At the r2SCAN+rVV10 level, K2PdSb2 in Cmcm, orthorhombic shows an average net Bader charge per K atom of 0.77 e, an average net Bader charge per Pd atom of -0.52 e and an average net Bader charge per Sb atom of -0.51 e.